First-principles data

r2SCAN meta-GGA predicts that GaAg$_2$Ca in R$\bar{3}$m, No. 166 has a conventional cell volume (hexagonal axes) of 260.9 Å³ and a number of formula units Z of 3. r2SCAN meta-GGA predicts that CoV2S4 in Fd-3m has a unit cell volume of 981.1 Å³ and a number of atoms in the cell of 56. HISS predicts that PdRh$_3$Y$_4$ in P4/mmm, No. 123 has a volume of the unit cell (Z = 1) of 161.6 Å³ and a volume per atom of 20.20 Å³. r2SCAN meta-GGA gives Mn$_4$Cu$_5$F$_{18}$ in C2, No. 5 a unit cell volume of 646.9 Å³ and a number of formula units Z of 2. DFT (PBE) predicts that Ag$_3$SbSe$_3$ in R3c, No. 161 has a volume of the unit cell (hexagonal axes, 42 atoms) of 1090 Å³ and a volume per atom of 25.95 Å³. r2SCAN+SOC predicts that Sc$_3$SiSe$_2$ in Immm, No. 71 has a unit-cell volume (Z = 2) of 246.0 Å³ and a volume per atom of 20.50 Å³. DFT (PBEsol) gives NiCo$_4$Fe in P3m1, No. 156 a conventional cell volume of 63.48 Å³ and a number of formula units Z of 1. r2SCAN+rVV10 gives C10H26Cl2N6NiO8 in P-1 a cell volume of 471.7 Å³, a number of formula units Z of 1 and a volume per atom of 8.900 Å³. DFT (PBE) predicts that monoclinic lutetia in C2/m, No. 12 has a unit cell volume (30 atoms) of 396.0 Å³. DFT-LDA gives LiCl3 in R-3m a unit cell volume (hexagonal axes) of 247.6 Å³ and a number of atoms in the cell of 12. r2SCAN meta-GGA gives Au$_2$NbTi$_2$B$_4$ in C2/m, No. 12 a unit-cell volume (72 atoms) of 848.9 Å³. r2SCAN meta-GGA predicts that MoPdPt in Pmmm has a volume of the conventional unit cell of 89.70 Å³ and a number of formula units Z of 2. r2SCAN meta-GGA predicts that KRb2BF6 in Fm-3m has a unit cell volume of 580.0 Å³ and a number of atoms in the cell of 40. SevenNet-0 (machine-learned potential) predicts that Pd$_3$Mo in I4/mmm, No. 139 has a unit cell volume (8 atoms) of 122.4 Å³. PET-OMAD-S (machine-learned potential) predicts that Sc$_4$C$_2$TeSe in R3m, No. 160 has a cell volume V (hexagonal axes) of 1039 Å³ and a number of formula units Z of 6. N12 predicts that Zn$_3$Cd$_3$S$_2$Se$_4$ in P3m1, No. 156 has a unit cell volume (Z = 1) of 290.6 Å³. r2SCAN+rVV10 predicts that Cu$_2$CoGeAs$_3$ in P$\bar{1}$, No. 2 has a unit cell volume of 1098 Å³, a number of atoms in the cell of 70 and a volume per atom of 15.68 Å³. SevenNet-l3i5 (machine-learned potential) gives Ni$_2$Zr$_3$Si$_4$ in C2/m, No. 12 a unit-cell volume (18 atoms) of 279.7 Å³ and a volume per atom of 15.54 Å³. r2SCAN meta-GGA gives Ga$_2$NaH$_7$ in C2/c, No. 15 a unit cell volume (40 atoms) of 606.4 Å³. DFT (PBEsol) predicts that AlAg$_4$ in C2/m, No. 12 has a unit cell volume (10 atoms) of 163.0 Å³. r2SCAN meta-GGA gives GaZn$_2$Y in P6$_3$/mmc, No. 194 a volume of the conventional unit cell of 147.9 Å³, a number of atoms in the cell of 8 and a volume per atom of 18.49 Å³. HSE06 hybrid DFT gives Pb$_4$Se$_2$STe in Cmmm, No. 65 a volume of the unit cell of 477.9 Å³ and a number of formula units Z of 2. r2SCAN meta-GGA gives ZnBaAs in I$\bar{4}$m2, No. 119 a unit cell volume (12 atoms) of 336.0 Å³ and a volume per atom of 28.00 Å³. EAM (force field) predicts that Al$_8$NiCo$_3$Fe$_4$ in Pm$\bar{3}$m, No. 221 has a cell volume V (Z = 1) of 211.3 Å³. SevenNet-0 (machine-learned potential) predicts that ReKClF$_5$ in I4mm, No. 107 has a volume of the unit cell (Z = 2) of 408.9 Å³. OFR2 predicts that CoAu2In2 in P3m1 has a unit-cell volume of 93.50 Å³ and a number of atoms in the cell of 5. MS-B86bl predicts that In$_4$RhIr in P4/mmm, No. 123 has a cell volume V (Z = 1) of 127.5 Å³. r2SCAN meta-GGA gives Al$_2$Cu$_2$Rh in Cm, No. 8 a unit cell volume of 129.9 Å³ and a number of formula units Z of 2. r2SCAN+rVV10 gives Bi$_4$CdLa$_2$ in P$\bar{4}$m2, No. 115 a cell volume of 224.6 Å³ and a number of atoms in the cell of 7. DFT (PBEsol) gives VNbC in P4/nmm, No. 129 a unit cell volume of 71.69 Å³ and a number of formula units Z of 2. PW91 predicts that GeTi3O8 in Pmmm has a cell volume V of 126.1 Å³, a number of atoms in the cell of 12 and a volume per atom of 10.51 Å³. r2SCAN meta-GGA predicts that CoTa in Cmcm, No. 63 has a unit cell volume (Z = 4) of 112.6 Å³.